Crystal, Symmetry, System, Theory, Result
MgIn2Ga, I-4m2, -, DFT (PBEsol), electronic density of states near the Fermi level (within about 0.2 eV) 0.382 states/eV per atom; mean carrier speed at the Fermi energy 12.55 10⁵ m/s
ZrTa2Se4Te2, P3m1, in the ZrPt2Se4Te2 lattice, HSE06 hybrid DFT, electronic density of states near the Fermi level (within about 0.2 eV) 0.409 states/eV per atom